DFT results

crystal & symmetry & system & theory & remark & result \\
\hline
In$_{4}$Se$_{3}$S$_{2}$ & C2/m, No. 12 & (201) facet & r2SCAN+rVV10 & - & surface energy γ 0.4 J m-2 \\
melilite-type Dy$_{2}$Be$_{2}$GeO$_{7}$ & - & - & r2SCAN & 4f levels left out & energy above hull (E$_{hull}$) 0.0 meV per atom; mass density 6.73 g/cm^3 \\
Na$_{3}$OsBr$_{8}$ & C222, No. 21 & - & r2SCAN+rVV10 & - & total DOS at the Fermi energy calculated with SOC 0.59 per eV per atom \\
interface of LaIn$_{0.75}$Al$_{0.25}$O$_{3}$ with yttrium indium oxide on Ba$_{0.5}$Sr$_{0.5}$TiO$_{3}$(001) & - & - & a dielectric-dependent hybrid + spin-orbit coupling & this method failed a lab check: barrier for electrons & barrier height for electrons going from LaIn0.75Al0.25O3 to YInO3 -0.628 eV \\
Cu$_{2}$CoGeS$_{4}$ & I$\bar{4}$2m, No. 121 & Cu-site Cd, on 1 of 8 sublattice sites & WC & not the ground state & net spin magnetic moment per cell 10.98 μ_B; maximum local spin moment 1.949 μ_B \\
W$_{2}$RuSi$_{3}$ & P4mm, No. 99 & - & r2SCAN & - & magnetization M 0.0 Bohr magnetons per atom \\
CrTaO$_{5}$ & Pnma, No. 62 & - & r2SCAN+U & - & Cr 3d projected DOS at the Fermi level (states/eV per Cr atom) 0.49; Ta 5d projected DOS at the Fermi level (states/eV per Ta atom) 0.061; O 2p projected DOS at the Fermi level (states/eV per O atom) 0.10 \\
Co$_{7}$Ni$_{3}$ & Amm2, No. 38 & - & r2SCAN & - & average Bader volume per Co atom 10.6 Å^3; average Bader volume per Ni atom 10.8 Å^3 \\